According to r2SCAN, IrO12Sr4Ti3 (space group #83) has a per-axis rms displacement of Sr atoms from equilibrium at 0 K of 0.041 Å, a per-axis rms displacement of Ti atoms from equilibrium at 0 K of 0.038 Å, a per-axis rms displacement of Ir atoms from equilibrium at 0 K of 0.024 Å and a per-axis rms displacement of O atoms from equilibrium at 0 K of 0.059 Å.

At the r²SCAN+rVV10 level, Cu(IO3)2·2H2O (space group #14) shows a per-axis rms displacement of Cu atoms from equilibrium at 0 K of 0.046 Å, a per-axis rms displacement of H atoms from equilibrium at 0 K of 0.129 Å, a per-axis rms displacement of I atoms from equilibrium at 0 K of 0.036 Å and a per-axis rms displacement of O atoms from equilibrium at 0 K of 0.065 Å.

According to r2SCAN, MgPt3O6 (space group Cmmm) has a per-axis rms displacement of Mg atoms from equilibrium at 0 K of 0.057 Å, a per-axis rms displacement of Pt atoms from equilibrium at 0 K of 0.024 Å and a per-axis rms displacement of O atoms from equilibrium at 0 K of 0.048 Å.

According to r²SCAN+rVV10, Se4SnTe (space group #12) has a per-axis rms displacement of Sn atoms from equilibrium at 0 K of 0.041 Å, a per-axis rms displacement of Te atoms from equilibrium at 0 K of 0.041 Å and a per-axis rms displacement of Se atoms from equilibrium at 0 K of 0.046 Å.

At the r²SCAN+rVV10 level, Ba2MgSbAs (space group Cmc21) shows a per-axis rms displacement of Ba atoms from equilibrium at 0 K of 0.043 Å, a per-axis rms displacement of Mg atoms from equilibrium at 0 K of 0.063 Å, a per-axis rms displacement of Sb atoms from equilibrium at 0 K of 0.042 Å and a per-axis rms displacement of As atoms from equilibrium at 0 K of 0.046 Å.

According to r2SCAN, cesium carbonate (space group #14) has a per-axis rms displacement of Cs atoms from equilibrium at 0 K of 0.051 Å, a per-axis rms displacement of C atoms from equilibrium at 0 K of 0.062 Å and a per-axis rms displacement of O atoms from equilibrium at 0 K of 0.083 Å.

At the r2SCAN level, BiO3Sr (space group #146) shows a per-axis rms displacement of Sr atoms from equilibrium at 0 K of 0.041 Å, a per-axis rms displacement of Bi atoms from equilibrium at 0 K of 0.030 Å and a per-axis rms displacement of O atoms from equilibrium at 0 K of 0.063 Å.

At the r2SCAN level, perovskite lanthanum rhodate shows a per-axis rms displacement of La atoms from equilibrium at 0 K of 0.033 Å, a per-axis rms displacement of Rh atoms from equilibrium at 0 K of 0.030 Å and a per-axis rms displacement of O atoms from equilibrium at 0 K of 0.056 Å.

According to r2SCAN, Ba3HfO9Rh2 (space group #164) has a per-axis rms displacement of Ba atoms from equilibrium at 0 K of 0.034 Å, a per-axis rms displacement of Rh atoms from equilibrium at 0 K of 0.028 Å, a per-axis rms displacement of Hf atoms from equilibrium at 0 K of 0.027 Å and a per-axis rms displacement of O atoms from equilibrium at 0 K of 0.061 Å.

According to r2SCAN, calcium selenate (space group #88) has a per-axis rms displacement of Ca atoms from equilibrium at 0 K of 0.049 Å, a per-axis rms displacement of Se atoms from equilibrium at 0 K of 0.035 Å and a per-axis rms displacement of O atoms from equilibrium at 0 K of 0.059 Å.

At the r2SCAN level, C2CoN7Sr6 (space group #18) shows a per-axis rms displacement of Sr atoms from equilibrium at 0 K of 0.042 Å, a per-axis rms displacement of Co atoms from equilibrium at 0 K of 0.043 Å, a per-axis rms displacement of C atoms from equilibrium at 0 K of 0.060 Å and a per-axis rms displacement of N atoms from equilibrium at 0 K of 0.068 Å.

According to r²SCAN+U, Cs4CdNi3F12 (space group R-3m) has a per-axis rms displacement of Cs atoms from equilibrium at 0 K of 0.044 Å, a per-axis rms displacement of Cd atoms from equilibrium at 0 K of 0.037 Å, a per-axis rms displacement of Ni atoms from equilibrium at 0 K of 0.042 Å and a per-axis rms displacement of F atoms from equilibrium at 0 K of 0.066 Å.